According to r²SCAN with spin–orbit coupling, La2CoN [Immm] has an orbital contribution to the Co magnetic moment with spins oriented along [0 1 0.01] of 0.058 μB.
At the r²SCAN with spin–orbit coupling level, TaW2MnB4 [Pmm2] shows a m_orb(Mn) for M ∥ a of 0.072 μB and a m_orb(Mn) for M ∥ b of 0.091 μB.
According to r²SCAN with spin–orbit coupling, MnPt5Ag2 [I4/mmm] has an orbital magnetic moment of silver with spins along c of -0.003 μB.
According to r²SCAN with spin–orbit coupling, VNi14Al [P4/mmm] has an orbital magnetic moment of vanadium with spins along c of -0.014 μB and a m_orb(V) for M ∥ a of -0.007 μB.
At the r²SCAN with spin–orbit coupling level, Co7Pd [Fm-3m] shows a m_orb(Pd) for M ∥ a of 0.019 μB.
According to r²SCAN with spin–orbit coupling, Ti3VZn4 [Pmmm] has a m_orb(V) for M ∥ b of -0.026 μB and an orbital magnetic moment of vanadium with spins along c of -0.026 μB.
At the r²SCAN with spin–orbit coupling level, Pd5Cu [C2/m] shows a m_orb(Cu) for M ∥ b of 0.003 μB.
According to r²SCAN with spin–orbit coupling, RbBe2VF8 [R-3] has an orbital magnetic moment of vanadium with spins along c of -0.026 μB and a m_orb(V) for M ∥ a of -0.038 μB.
At the r²SCAN with spin–orbit coupling level, NbMnB3 [Cmcm] shows an orbital magnetic moment of niobium with spins along c of -0.004 μB and a m_orb(Nb) for M ∥ a of -0.004 μB.
At the r²SCAN with spin–orbit coupling level, Mn2HfSe6 [C2/m] shows an orbital magnetic moment of manganese with spins along c of 0.027 μB.
At the r²SCAN with spin–orbit coupling level, PdCrF6 [P-1] shows an orbital contribution to the Pd magnetic moment with spins oriented along [−0.67 1 −0.58] of 0.034 μB, an orbital contribution to the Cr magnetic moment with spins oriented along [−0.67 1 −0.58] of -0.018 μB, an orbital contribution to the Pd magnetic moment with spins oriented along [1 0.25 −0.48] of 0.126 μB and an orbital contribution to the Cr magnetic moment with spins oriented along [1 0.25 −0.48] of -0.023 μB.
At the r²SCAN with spin–orbit coupling level, La2Co9Al [Cmmm] shows a m_orb(La) for M ∥ a of -0.010 μB.
At the r²SCAN with spin–orbit coupling level, TaV2AuN [P4/mmm] shows an orbital magnetic moment of vanadium with spins along c of -0.039 μB.
At the r²SCAN with spin–orbit coupling level, MnNi2Pd [P4/mmm] shows an orbital magnetic moment of nickel with spins along c of 0.043 μB and a m_orb(Ni) for M ∥ a of 0.041 μB.
At the r²SCAN with spin–orbit coupling level, MnCoRhAl [F-43m] shows an orbital moment μL of Co with magnetisation parallel to [1 −1 1] of 0.040 μB, an orbital moment μL of Al with magnetisation parallel to [1 −1 1] of -0.002 μB and an orbital moment μL of Co with magnetisation parallel to [110] of 0.037 μB.
At the r²SCAN with spin–orbit coupling level, Sc2HfCo [Cmcm] shows a m_orb(Hf) for M ∥ a of -0.003 μB and a m_orb(Sc) for M ∥ b of -0.002 μB.